[r2SCAN+rVV10] hexagonal MoS₂(0001)/rhombohedral Y₆WO₁₂(112̄0): ideal work of separation (W_sep) = 0.457 J/m2, closest atomic contact across the interface = 2.93 angstrom, interface dipole = 0.537 eV
[DFT (r2SCAN)] Hf₂TiN₂ (space group Pnma, #62): imaginary dielectric function ε_2 (interband only) at 0.5 eV = 54, imaginary dielectric function ε_2 (interband only) at 0.75 eV = 35, imaginary dielectric function ε_2 (interband only) at 1 eV = 31, imaginary dielectric function ε_2 (interband only) at 1.25 eV = 29, imaginary dielectric function ε_2 (interband only) at 1.5 eV = 27, imaginary dielectric function ε_2 (interband only) at 2 eV = 17
[DFT (r2SCAN)] TaNbVMo (space group F4̄3m, #216): nearest-neighbour bond length d(Nb–V) = 2.78 angstrom, nearest-neighbour bond length d(Ta–Mo) = 2.78 angstrom, nearest-neighbour bond length d(Ta–V) = 2.78 angstrom
[r2SCAN shifted to the HSE06 gap] Li₂Sc₂NpS₆ (space group C2/m, #12): index of refraction at 589 nm for light polarized perpendicular to the ab-plane = 2.34, refractive index n_a at 589 nm = 2.58, n_b(589 nm) = 2.59